Calculated properties

Within DFT-r2SCAN, CCuTa4 [Cm, No. 8] is found to have a cell volume V of 2331 Å³, a number of formula units Z of 26 and a volume per atom of 14.94 Å³. Within DFT-PBEsol, Ba2MgAs2 [Ibam] is found to have a cell volume V of 626.6 Å³, a number of formula units Z of 4 and a volume per atom of 31.33 Å³. Within PET-OMAD-S (machine-learned potential), B13Ge2 [R-3m, No. 166] is found to have a cell volume V (hexagonal axes) of 419.9 Å³ and a number of formula units Z of 3. K2Hg(NO3)2 [C2/m] was studied in DFT-r2SCAN, where its cell volume V (22 atoms) equals 436.5 Å³. Within DFT-HSE06, LiAgF4 [C2/c] is found to have a cell volume V of 307.2 Å³ and a number of formula units Z of 4. Pt2SrZn2Zr [P-3m1, No. 164] was studied in DFT-r2SCAN, where its cell volume V equals 124.3 Å³ and its number of formula units Z equals 1. Within DFT-PBEsol, MgPd2Si2Sr [P-3m1, No. 164] is found to have a cell volume V of 113.9 Å³ and a number of atoms in the cell of 6. Within DFT-r2SCAN, LaCo2SnN [Cmcm] is found to have a cell volume V of 330.8 Å³ and a number of atoms in the cell of 20. AlAsGaN [Pmm2, No. 25] was studied in DFT-PBE, where its cell volume V (4 atoms) equals 66.33 Å³. KGaGeSe3S [P1] was studied in DFT-HSE06, where its cell volume V (Z = 1) equals 205.7 Å³. Fe5NiO8 [R-3m, No. 166] was studied in PET-OMat-S (machine-learned potential) (remark: not the ground state), where its cell volume V (hexagonal axes) equals 463.8 Å³ and its number of atoms in the cell equals 42. Within DFT-r2SCAN, spinel cadmium gallate [Fd-3m, No. 227] is found to have a cell volume V (Z = 8) of 639.1 Å³. Within PET-OMat-S (machine-learned potential), Au3BaSi [I4mm, No. 107] is found to have a cell volume V of 231.3 Å³ and a number of atoms in the cell of 10. Within DFT-r2SCAN, CK2P2 [C2/m, No. 12] is found to have a cell volume V (10 atoms) of 291.3 Å³ and a volume per atom of 29.13 Å³. MoSe4Tl2 [Pma2, No. 28] was studied in DFT-r2SCAN, where its cell volume V (Z = 4) equals 725.2 Å³. Within DFT-r2SCAN, NbRu5Al4 [P4/mmm] is found to have a cell volume V (10 atoms) of 138.5 Å³ and a volume per atom of 13.85 Å³. Within DFT-r2SCAN, rock-salt CaO [Fm-3m] is found to have a cell volume V of 111.2 Å³ and a number of atoms in the cell of 8. CaCu2Pt [R3m, No. 160] was studied in DFT-HSE06, where its cell volume V (hexagonal axes) equals 232.6 Å³ and its number of formula units Z equals 3. Within DFT (LDA), In6Ga2Te3Se5 [Pm] is found to have a cell volume V of 469.5 Å³ and a number of formula units Z of 1. Within SevenNet-l3i5 (machine-learned potential), BiCa2NbO6 [Pmm2, No. 25] is found to have a cell volume V of 171.9 Å³ and a number of atoms in the cell of 10. Within DFT-PBEsol, CaZn [Pm-3m] is found to have a cell volume V of 47.24 Å³ and a number of atoms in the cell of 2. Within r²SCAN+rVV10, Th2TeSe3 [Pmn21] is found to have a cell volume V of 320.6 Å³, a number of atoms in the cell of 12 and a volume per atom of 26.72 Å³. GdPdSb [P63mc, No. 186] was studied in DFT-r2SCAN, where its cell volume V equals 137.3 Å³ and its number of atoms in the cell equals 6. Within DFT-PBEsol, AgAs2CaCo [I-4m2, No. 119] (remark: not the ground state) is found to have a cell volume V of 181.2 Å³, a number of formula units Z of 2 and a volume per atom of 18.12 Å³. ordered YTaGe0.5Si0.5 [P4mm, No. 99] was studied in DFT (LDA), where its cell volume V equals 119.3 Å³ and its number of atoms in the cell equals 6. ordered Cd0.25Hg0.75Se0.25S0.75 [R3m, No. 160] was studied in DFT-PBEsol, where its cell volume V (hexagonal axes, 24 atoms) equals 628.8 Å³. Within DFT-r2SCAN, Ca2O6RuY [Pc, No. 7] is found to have a cell volume V of 252.4 Å³ and a number of formula units Z of 2. NiRu2Si6 [Immm, No. 71] was studied in DFT-PBE, where its cell volume V (Z = 2) equals 258.8 Å³. Ba4Cd3Mo4O24Sr5 [P-1, No. 2] was studied in DFT-r2SCAN, where its cell volume V (40 atoms) equals 575.2 Å³. Within PET-MAD-S 1.6 (machine-learned potential), N2ScTa [P63/mmc, No. 194] is found to have a cell volume V of 85.84 Å³ and a number of formula units Z of 2. GeSbTe3 [R3m, No. 160] was studied in optB86b-vdW, where its cell volume V (hexagonal axes, Z = 3) equals 448.8 Å³. Within PET-OMAD-S (machine-learned potential), FI3Rb4 [Pm-3m, No. 221] is found to have a cell volume V of 353.9 Å³ and a number of atoms in the cell of 8.